{"formula": "BaTl4", "sg": "C2/m", "xc": "r²SCAN", "total magnetic moment per atom [μB/atom]": 0.00}
{"formula": "TlTe", "sg": "Fm-3m", "xc": "PBE", "total magnetic moment per atom [μB/atom]": 0.00}
{"formula": "ThRuBe", "sg": "P-6m2", "xc": "r2SCAN+rVV10", "total magnetic moment per atom [μB/atom]": 0.00}
{"formula": "Rb2WSe4", "sg": "Pnma", "xc": "r2SCAN+rVV10", "total magnetic moment per atom [μB/atom]": 0.00}
{"formula": "AlSbCl8", "sg": "Cmcm", "xc": "r2SCAN+D4", "total magnetic moment per atom [μB/atom]": 0.00}
{"formula": "KCoO2", "sg": "I-42d", "xc": "r2SCAN+U", "total magnetic moment per atom [μB/atom]": 0.00}
{"formula": "Tl2MnSnSe4", "sg": "I-42m", "xc": "r2SCAN+rVV10", "total magnetic moment per atom [μB/atom]": 0.00}
{"formula": "Sr2TaReO6", "sg": "Fm-3m", "xc": "PBEsol", "total magnetic moment per atom [μB/atom]": 0.09}